{"compound": "CrB-type NbB", "system": "neutral missing B atom (V_B), B-rich chemical potentials", "method": "r²SCAN", "energy of formation [eV]": 3.10}
{"compound": "Zr2In", "space_group": "P63/mmc", "system": "neutral H interstitial, 36-atom cell, Zr-rich", "method": "AM05", "remark": "doubtful: it includes the strain energy of another functional's geometry", "energy of formation [eV]": -0.53}